{"compound": "monoclinic C6H6LiNO4", "space_group": "P2_1/c", "method": "r2SCAN+rVV10", "first-neighbor distance r(O–H) [Å]": 0.98, "first-neighbor distance r(C–H) [Å]": 1.08, "first-neighbor distance r(C–O) [Å]": 1.25, "first-neighbor distance r(O–N) [Å]": 1.31, "minimum C–C interatomic distance [Å]": 1.37, "first-neighbor distance r(Li–O) [Å]": 1.88}
{"compound": "ScHf5Si4", "space_group": "P4/m", "method": "DFT-r2SCAN", "total spin magnetic moment with spin-orbit coupling [μB per formula unit]": 0.28}
{"compound": "orthorhombic SrNiIr", "space_group": "Imma", "method": "DFT-r2SCAN", "minimum Ir–Ir interatomic distance [Å]": 2.63, "first-neighbor distance r(Ni–Ir) [Å]": 2.67, "first-neighbor distance r(Sr–Ni) [Å]": 3.09}
{"compound": "amorphous HfSiO4 covered by largely disordered Al3Y, interfacial oxygen 4.5 nm⁻²", "method": "DFT-r2SCAN", "remark": "a learned potential made the glass", "workfunction of the detached gate metal [eV]": 3.350}
{"compound": "I-42d CuInTe2 (110) covered by I-42d AgAlTe2 (110), coincidence cell 3", "method": "r2SCAN+rVV10 with dielectric-dependent hybrid r2SCAN band edges", "remark": "this method missed its lab check", "valence band offset Ev(AgAlTe2) − Ev(CuInTe2) [eV]": -0.65, "conduction band offset Ec(AgAlTe2) − Ec(CuInTe2) [eV]": 0.86}
{"compound": "tetragonal CaAu2O4", "space_group": "I4_1/a", "method": "DFT-HSE06", "calculated Eg [eV]": 3.35}
{"compound": "MgHfPd2Sb2", "space_group": "I-42d", "method": "DFT-r2SCAN", "first-neighbor distance r(Hf–Pd) [Å]": 2.70, "first-neighbor distance r(Pd–Sb) [Å]": 2.72, "first-neighbor distance r(Mg–Pd) [Å]": 2.78}
{"compound": "rhombohedral MgZn2WO6", "space_group": "R3", "method": "DFT-r2SCAN", "second-order elastic constant C15 [GPa]": 1.3}
{"compound": "rhombohedral Ag4In (10-11) surface", "space_group": "R-3m", "system": "7.7 Å thin film", "method": "DFT-PBEsol", "surface energy γ [J/m²]": 0.78}
{"compound": "GaAl4N5", "space_group": "I4/m", "method": "WC", "calculated direct band gap [eV]": 3.785}
{"compound": "tetragonal Ta3Ge2", "space_group": "P4/mbm", "method": "DFT-r2SCAN", "mean atomic volume [Å^3/atom]": 16.5}
{"compound": "rhombohedral GaAlPAs", "space_group": "R3m", "method": "SG4", "calculated direct band gap [eV]": 1.196}
{"compound": "heterosite iron phosphate (110) surface", "system": "O termination above O, P, half a layer of O, Fe, half a layer of O, O, O and P, from the bulk band edges", "method": "r2SCAN+U", "surface electron affinity χ [eV]": 7.54}
{"compound": "monoclinic Au2Ga2Se3S", "space_group": "C2", "method": "DFT-r2SCAN", "per-atom electron population of the occupied Au(5d) states": 9.6, "DOS-weighted average of E − E_VBM over occupied Au 5d states [eV]": -2.85, "per-atom electron population of the occupied Ga(4s) states": 1.1, "DOS-weighted average of E − E_VBM over occupied Ga 4s states [eV]": -7.05, "per-atom electron population of the occupied Ga(4p) states": 1.7, "per-atom electron population of the occupied Se(4p) states": 4.5}
{"compound": "tetragonal Ni9ZnBi2", "space_group": "P4/mmm", "method": "r2SCAN-L", "electronic density of states near the Fermi level (within about 0.4 eV) [states/eV per atom]": 0.742, "spin polarisation of the electronic states near the Fermi level [%]": -13.47, "largest local spin magnetic moment μ_spin [Bohr magnetons]": 0.370}
{"compound": "rhombohedral Na6BaSn2O6", "space_group": "R-3", "method": "DD-r2SCANH with spin-orbit coupling", "calculated Eg [eV]": 3.61}